Calculated properties

Cs2CuCdBr6 in I4/mmm by r2SCAN+rVV10 → energy offset ΔE to the next same-spin valence band 0.23 eV
Sr₂ZnIrO₆ in P1̄ by r2SCAN → energy offset ΔE to the next same-spin valence band 0.32 eV
CuCdCr₄O₈ in I4̄m2 by r2SCAN+U → energy offset ΔE to the next same-spin valence band 0.00 eV
Gd₂OS₂ in P2₁/c by r2SCAN → energy offset ΔE to the next same-spin valence band 0.00 eV
Rb₂CuCdF₆ in P4/mmm by r2SCAN → energy offset ΔE to the next same-spin valence band 1.38 eV
LiLa4NiO8 in Cmmm by r2SCAN+U → energy offset ΔE to the next same-spin valence band 0.03 eV
RbPdI2Br6 in P1 by r2SCAN+rVV10 → energy offset ΔE to the next same-spin valence band 0.33 eV
KAgZnCl₅ in C2/c by r2SCAN+rVV10 → energy offset ΔE to the next same-spin valence band 0.18 eV
Gd₃Si₂S₈Br in C2/c by r2SCAN → energy offset ΔE to the next same-spin valence band 0.00 eV
KVAsI₆ in P312 by r2SCAN+U+rVV10 → energy offset ΔE to the next same-spin valence band 0.01 eV
Mg2MnNb2O8 in C2/c by r2SCAN+U → energy offset ΔE to the next same-spin valence band 0.22 eV
Fr₂MnF₄ in I4/mmm by r2SCAN+U → energy offset ΔE to the next same-spin valence band 0.47 eV